crystal  symmetry  method  result
orthorhombic Sm<sub>3</sub>NbO<sub>7</sub>  Amm2, orthorhombic  r²SCAN  unit cell volume 614.7 Å³; number of atoms in the cell 44
Pb2HfSnO6  P4/mmm  revPBE  volume of the unit cell (10 atoms) 146.2 Å³